{"formula": "rhombohedral NaNCO", "sg": "R3m", "xc": "GGA-PBEsol", "cell volume V (hexagonal axes) [Å³]": 171.3, "number of formula units Z": 3, "volume per atom [Å³]": 14.27}